1. TlIn5Cl6 (space group C2/m): r2SCAN+rVV10 unit cell volume (24 atoms) 721.2 Å³
2. Cs2K2Cd4As3P (space group Cm): r2SCAN unit cell volume (24 atoms) 765.5 Å³
3. Pr-123 (Ba2PrCu3O7): CHGNet 0.3.0 (machine-learned potential) unit cell volume 183.5 Å³, number of formula units Z 1
4. SnSiC2 (space group R3m): LDA unit cell volume (hexagonal axes, 12 atoms) 155.6 Å³
5. ScNi3As2 (space group C2/m): r2SCAN unit cell volume (36 atoms) 499.7 Å³, volume per atom 13.88 Å³
6. Li2SrBr4 (space group C2/m): r2SCAN+rVV10 unit cell volume 416.6 Å³, number of atoms in the cell 14
7. Ag2HgSiSeS3 (space group Cm): r2SCAN unit cell volume (16 atoms) 370.1 Å³
8. SrZnGa2Sn (space group Imm2): r2SCAN unit cell volume 227.1 Å³, number of formula units Z 2, volume per atom 22.71 Å³
9. Ni6BC2 (space group P-62m): LDA unit cell volume 74.29 Å³, number of atoms in the cell 9, volume per atom 8.254 Å³
10. Ni5GeTe2 (space group I4/mmm): r2SCAN+rVV10 unit cell volume 254.7 Å³, number of atoms in the cell 16
11. LiNbCl6 (space group R-3): r2SCAN+D4 unit cell volume (hexagonal axes) 561.4 Å³, number of atoms in the cell 24
12. Zr2V2C3 (space group C2/m): PBEsol unit cell volume 170.3 Å³, number of atoms in the cell 14, volume per atom 12.17 Å³
13. LiBiS2 (space group Pnma): r2SCAN unit cell volume (Z = 4) 379.2 Å³
14. PbCrO4 (space group I41/amd): PBE unit cell volume 391.4 Å³, number of atoms in the cell 24
15. RbAuTe (space group Pmma): r2SCANh unit cell volume (6 atoms) 222.5 Å³
16. K3ClBr2 (space group P-3m1): PBEsol unit cell volume (Z = 1) 201.0 Å³, volume per atom 33.50 Å³